Task: estimate the HSE06 + spin-orbit coupling result for conduction electrons in cubic CsPbF3 (Pm-3m, #221).
Answer: peak τ-scaled power factor σS²/τ at 300 K 2.5 ×10¹⁰ W/(m K² s), peak τ-scaled power factor σS²/τ at 600 K 6.9 ×10¹⁰ W/(m K² s) and peak τ-scaled power factor σS²/τ at 900 K 12 ×10¹⁰ W/(m K² s)

Q: What does r2SCAN give for BaYPd2P2 (P-3m1, #164)?
A: The plasma frequency is 3.73 eV, the √⟨v_F²⟩ is 7.25 ×10⁵ m/s, the product of resistivity and mean free path is 26.2 ×10⁻¹⁶ Ω m², the lowest Drude plasma frequency is 0.54 eV, the ωp,max is 4.55 eV and the product of resistivity and electron mean free path along the most favourable axis is 17.6 ×10⁻¹⁶ Ω m².

Task: estimate the r2SCAN result for Ag substituting for Au in HfAuIn (F-43m) (1 in 16).
Answer: a-axis length 6.430 Å, mean dopant–neighbour distance over the 8 closest atoms 2.781 Å and ΔV/V (per-atom volumes) 0.014 %

Task: estimate the PET-OMat-S (machine-learned potential) result for hcp Ag (P63/mmc) (+6.75% shear strain between [0001] and [11-20]).
Answer: energy relative to the unstrained structure 5.949 meV/atom and σ_shear 1.554 GPa